Calculated properties

HgPbTl2Cl4 (space group C2/m) | r2SCAN+rVV10 | hole mass along the b-axis: 0.38 m0 | mh at 6° to [100]: 0.50 m0 | hole mass 6° off the ab-plane normal: 1.2 m0
Cu2C2N3H2Br2 (space group C2/c) | r²SCAN | hole effective mass along a*: 5.1 m0 | hole mass parallel to the c-axis: 16 m0 | hole mass along the b-axis: 35 m0
NaSnO(AsO4) (space group C2/c) | r²SCAN | effective hole mass along a direction tilted 6° from the c axis: 2.4 m0 | hole effective mass at 6° from the normal to the bc plane: 8.0 m0 | hole mass along the b-axis: 19 m0
AgNb2F11 (space group Ibam) | r²SCAN | hole mass parallel to the c-axis: 13 m0 | hole mass along the b-axis: 35 m0
CdCsAsSe3 (space group P21/c) | r2SCAN+rVV10 | hole mass 5° off the ab-plane normal: 1.2 m0 | mh at 5° to [100]: 3.3 m0 | hole mass along the b-axis: 4.9 m0
Ag2TbGdSe4 (space group Cmm2) | r²SCAN | hole mass parallel to the c-axis: 0.58 m0 | a-axis hole mass mh,a: 0.62 m0 | hole mass along the b-axis: 0.64 m0
CsAc(SeO4)2 (space group P-3) | r²SCAN | hole effective mass mh* in the (001) plane: 5.1 m0 | hole mass parallel to the c-axis: 3.7 m0
TlPuSe2 (space group P63/mmc) | r2SCAN+rVV10 | hole effective mass mh* in the (001) plane: 0.43 m0
C6H6BrCuNO4 (space group P21/c) | r2SCAN+rVV10 | mh at 13° to [100]: 9.3 m0 | hole mass along the b-axis: 15 m0 | hole mass 13° off the ab-plane normal: 22 m0
Bi3InO7 (space group C2221) | r²SCAN | hole mass parallel to the c-axis: 2.1 m0 | a-axis hole mass mh,a: 2.8 m0 | hole mass along the b-axis: 5.7 m0
AgSbH2Cl8 (space group C2/m) | r2SCAN+rVV10 | hole mass parallel to the c-axis: 0.67 m0 | hole mass along the b-axis: 7.1 m0
YNaRbCl5 (space group C2/c) | r2SCAN+rVV10 | m*h (2° off [10−1]): 3.7 m0 | hole mass along the b-axis: 6.6 m0 | m*h (7° off [101]): 23 m0
CrAlSc2O6 (space group R3) | r2SCAN+U | hole effective mass mh* in the (001) plane: 8.4 m0 | hole mass parallel to the c-axis: 12 m0
Sr2CoCmO6 (space group P-1) | r2SCAN+U | hole effective mass along [011]: 0.41 m0 | m*h (3° off [01−1]): 3.2 m0 | hole effective mass at 3° from the normal to the bc plane: 4.9 m0
IrPdLi4O6 (space group C2) | r²SCAN | hole mass along the b-axis: 2.9 m0 | hole effective mass at 16° from the normal to the bc plane: 3.3 m0 | effective hole mass along a direction tilted 16° from the c axis: 8.8 m0
C15H13N5O2 (space group Pc) | r2SCAN+rVV10 | hole mass along the b-axis: 2.0 m0 | a-axis hole mass mh,a: 6.9 m0